Calculated properties

formula; symmetry; theory; result
La3As2O7Br; P4_2/mnm; r²SCAN; "number of 4p electrons per arsenic atom in filled states 1.8; centroid of the occupied As 4p PDOS (E_VBM = 0) -3.86 eV; number of 2p electrons per oxygen atom in filled states 4.8; centroid of the occupied O 2p PDOS (E_VBM = 0) -2.97 eV; number of 4p electrons per bromine atom in filled states 5.4; centroid of the occupied Br 4p PDOS (E_VBM = 0) -2.49 eV"
MgCr7S12O48; P1; r2SCAN+U; "number of 3d electrons per chromium atom in filled states 4.0; band center ε_3d − EF of occupied Cr states -2.54 eV; number of 3p electrons per sulfur atom in filled states 1.2; band center ε_3p − EF of occupied S states -6.85 eV; number of 2p electrons per oxygen atom in filled states 4.9; band center ε_2p − EF of occupied O states -3.58 eV"
Li2Ti2RhIrGa2; P-4m2; r²SCAN; "number of 3d electrons per titanium atom in filled states 2.8; band center ε_3d − EF of occupied Ti states -1.67 eV; number of 4d electrons per rhodium atom in filled states 8.4; band center ε_4d − EF of occupied Rh states -2.76 eV; number of 5d electrons per iridium atom in filled states 8.0; band center ε_5d − EF of occupied Ir states -2.99 eV"
PuAcPO2; Cmcm; r²SCAN; "number of 5f electrons per plutonium atom in filled states 5.0; centroid of the occupied Pu 5f PDOS (E_VBM = 0) -1.25 eV; number of 3p electrons per phosphorus atom in filled states 3.6; centroid of the occupied P 3p PDOS (E_VBM = 0) -1.74 eV; number of 2p electrons per oxygen atom in filled states 4.6; centroid of the occupied O 2p PDOS (E_VBM = 0) -3.74 eV"
NaNS2O4F2; P2_1/c; r²SCAN; "number of 2p electrons per nitrogen atom in filled states 4.2; centroid of the occupied N 2p PDOS (E_VBM = 0) -2.75 eV; number of 3p electrons per sulfur atom in filled states 1.4; centroid of the occupied S 3p PDOS (E_VBM = 0) -6.70 eV; number of 2p electrons per oxygen atom in filled states 4.8; centroid of the occupied O 2p PDOS (E_VBM = 0) -2.67 eV"
La4Mg3Ni2; P2/m; r²SCAN; "number of 5d electrons per lanthanum atom in filled states 2.6; band center ε_5d − EF of occupied La states -1.56 eV; number of 4f electrons per lanthanum atom in filled states 0.2; band center ε_4f − EF of occupied La states -1.27 eV; number of 3d electrons per nickel atom in filled states 8.9; band center ε_3d − EF of occupied Ni states -1.94 eV"
Eu3S2F4; I4/mmm; r²SCAN; "number of 5d electrons per europium atom in filled states 1.2; band center ε_5d − EF of occupied Eu states -4.53 eV; number of 4f electrons per europium atom in filled states 6.5; number of 3p electrons per sulfur atom in filled states 4.6; band center ε_3p − EF of occupied S states -1.73 eV"
double perovskite TaLuSr2O6; -; r²SCAN; "number of 2p electrons per oxygen atom in filled states 5.1; centroid of the occupied O 2p PDOS (E_VBM = 0) -1.87 eV"
Hf3SiC; Cmcm; r²SCAN; "number of 5d electrons per hafnium atom in filled states 3.0; band center ε_5d − EF of occupied Hf states -2.43 eV; number of 3p electrons per silicon atom in filled states 3.0; band center ε_3p − EF of occupied Si states -2.93 eV; number of 2p electrons per carbon atom in filled states 3.3; band center ε_2p − EF of occupied C states -3.38 eV"
Al2ZnB28; P1; r²SCAN; "number of 3d electrons per zinc atom in filled states 10; centroid of the occupied Zn 3d PDOS (E_VBM = 0) -7.56 eV; number of 3p electrons per aluminum atom in filled states 1.3; centroid of the occupied Al 3p PDOS (E_VBM = 0) -7.82 eV; number of 2p electrons per boron atom in filled states 2.4; centroid of the occupied B 2p PDOS (E_VBM = 0) -5.00 eV"
C15HF11N2O2; Cmc21; r2SCAN+rVV10; "number of 2p electrons per carbon atom in filled states 2.2; centroid of the occupied C 2p PDOS (E_VBM = 0) -5.84 eV; number of 1s electrons per hydrogen atom in filled states 0.6; centroid of the occupied H 1s PDOS (E_VBM = 0) -5.68 eV; number of 2p electrons per oxygen atom in filled states 4.6; centroid of the occupied O 2p PDOS (E_VBM = 0) -3.23 eV"
Pt6Sc5Ca; Cmmm; r²SCAN; "number of 3d electrons per scandium atom in filled states 1.8; band center ε_3d − EF of occupied Sc states -2.99 eV; number of 5d electrons per platinum atom in filled states 9.1; band center ε_5d − EF of occupied Pt states -3.66 eV"
La6RhGe2; P-62m; r²SCAN; "number of 5d electrons per lanthanum atom in filled states 2.2; band center ε_5d − EF of occupied La states -1.65 eV; number of 4f electrons per lanthanum atom in filled states 0.2; band center ε_4f − EF of occupied La states -1.40 eV; number of 4d electrons per rhodium atom in filled states 8.2; band center ε_4d − EF of occupied Rh states -2.63 eV"
ZnTi6C4; Cmcm; r²SCAN; "number of 3d electrons per titanium atom in filled states 2.8; band center ε_3d − EF of occupied Ti states -2.39 eV; number of 3d electrons per zinc atom in filled states 9.9; band center ε_3d − EF of occupied Zn states -7.28 eV; number of 2p electrons per carbon atom in filled states 3.4; band center ε_2p − EF of occupied C states -3.16 eV"
NaAgV2O4F4; P2/c; r²SCAN; "number of 2p electrons per fluorine atom in filled states 5.6; centroid of the occupied F 2p PDOS (E_VBM = 0) -3.87 eV"
Pt3SrGe2; P6_3/mmc; r²SCAN; "number of 5d electrons per platinum atom in filled states 9.0; band center ε_5d − EF of occupied Pt states -3.66 eV; number of 4s electrons per germanium atom in filled states 1.5; band center ε_4s − EF of occupied Ge states -9.28 eV; number of 4p electrons per germanium atom in filled states 3.0; band center ε_4p − EF of occupied Ge states -3.92 eV"
Ta3P6TeO24; R3; r²SCAN; "number of 5d electrons per tantalum atom in filled states 2.1; centroid of the occupied Ta 5d PDOS (E_VBM = 0) -7.68 eV; number of 3p electrons per phosphorus atom in filled states 1.0; centroid of the occupied P 3p PDOS (E_VBM = 0) -9.31 eV; number of 5s electrons per tellurium atom in filled states 1.7; centroid of the occupied Te 5s PDOS (E_VBM = 0) -11.54 eV"
K3Fe2H9; P63/mmc; r²SCAN; "number of 3p electrons per potassium atom in filled states 6.0; centroid of the occupied K 3p PDOS (E_VBM = 0) -13.92 eV; number of 3d electrons per iron atom in filled states 6.8; centroid of the occupied Fe 3d PDOS (E_VBM = 0) -2.00 eV; number of 1s electrons per hydrogen atom in filled states 1.3; centroid of the occupied H 1s PDOS (E_VBM = 0) -3.52 eV"
CrCoGeO6; P4_2nm; r2SCAN+U; "number of 4p electrons per germanium atom in filled states 0.9; band center ε_4p − EF of occupied Ge states -5.57 eV; number of 2p electrons per oxygen atom in filled states 4.9; band center ε_2p − EF of occupied O states -3.64 eV"
WTiMnO6; P-31c; r2SCAN+U; "number of 3d electrons per manganese atom in filled states 5.1; centroid of the occupied Mn 3d PDOS (E_VBM = 0) -2.08 eV; number of 3d electrons per titanium atom in filled states 1.9; centroid of the occupied Ti 3d PDOS (E_VBM = 0) -4.09 eV; number of 5d electrons per tungsten atom in filled states 2.9; centroid of the occupied W 5d PDOS (E_VBM = 0) -5.22 eV"
GaCu3Pd4; I4/mmm; r²SCAN; "number of 4p electrons per gallium atom in filled states 2.2; band center ε_4p − EF of occupied Ga states -4.28 eV"
Ta2TiTe6; C2/m; r2SCAN+rVV10; "number of 3d electrons per titanium atom in filled states 2.8; band center ε_3d − EF of occupied Ti states -2.33 eV; number of 5d electrons per tantalum atom in filled states 4.1; band center ε_5d − EF of occupied Ta states -2.76 eV; number of 5s electrons per tellurium atom in filled states 1.8; band center ε_5s − EF of occupied Te states -11.47 eV"
GaSbF6; C2/m; r²SCAN; "number of 5p electrons per antimony atom in filled states 0.9; centroid of the occupied Sb 5p PDOS (E_VBM = 0) -5.40 eV; number of 2p electrons per fluorine atom in filled states 5.6; centroid of the occupied F 2p PDOS (E_VBM = 0) -3.84 eV"
IrMnYGe2; I-4m2; r²SCAN; "number of 4d electrons per yttrium atom in filled states 2.2; band center ε_4d − EF of occupied Y states -2.82 eV; number of 3d electrons per manganese atom in filled states 5.6; band center ε_3d − EF of occupied Mn states -3.10 eV; number of 5d electrons per iridium atom in filled states 8.1; band center ε_5d − EF of occupied Ir states -3.24 eV"